First-principles data

compound  symmetry  functional  quadrupole coupling size (La) [MHz]  highest NQR line (La) [MHz]
monoclinic Cs₂La₂US₆  C2/m  r2SCAN+rVV10  41.9  8.99